Calculated properties

## HfZr4N (C2/c), (001) surface
r²SCAN results
electron work function: 3.17 eV

## Ti3BO (Cmcm, No. 63), (023)-oriented surface
GGA-PBEsol results
electron work function: 4.13 eV

## Zr6Pb2O (P4/mnc, No. 128), (101)-oriented surface
r²SCAN results
electron work function: 3.95 eV

## Ni3Sn4 (C2/m, No. 12), (100)-oriented surface, terminated by Sn over Ni
r²SCAN results
electron work function: 4.35 eV

## Ta2CuGa3 (P6_3/mmc, No. 194), (10-11)-oriented surface
r²SCAN results
electron work function: 4.37 eV

## Sc7Si2Te2 (Imm2, No. 44), (010)-oriented surface, terminated by ScTe2 over Sc
r²SCAN results
electron work function: 4.05 eV

## ScO (scandium monoxide) (Pmmn, No. 59), (021)-oriented surface
GGA-PBEsol results
electron work function: 3.43 eV

## BaMg2PtAg (I4mm, No. 107), (110)-oriented surface, terminated by 2 Mg over BaPtAg
r²SCAN results
electron work function: 3.49 eV

## LaLuWB6 (Pbam), (041) surface
r²SCAN results
electron work function: 3.42 eV

## Ta3Mo (Fm-3m, No. 225), (110)-oriented surface, thickness t = 6.9 Å
vdW-DF3-opt2 results
electron work function: 4.92 eV

## ScIrGa (Pnma, No. 62), (001)-oriented surface, thickness t = 15.0 Å
rMS-RPBEl results
electron work function: 4.33 eV

## Fe2Rh4ZnGa (P4/mmm, No. 123), (101)-oriented surface, terminated by half a layer of Rh over ZnGa
r²SCAN results
electron work function: 4.51 eV

## SrIr (Cmcm, No. 63), (010)-oriented surface, terminated by Sr over Ir
r²SCAN results
electron work function: 2.44 eV

## Sc2TiB4S (P-6m2, No. 187), (0001)-oriented surface
r²SCAN results
electron work function: 5.58 eV

## ZrCoNi (Imma), (013) surface
r²SCAN results
electron work function: 3.94 eV

## TaNb4Se2S2 (C2/m), (100) surface, ending in S over Nb
r²SCAN results
electron work function: 3.91 eV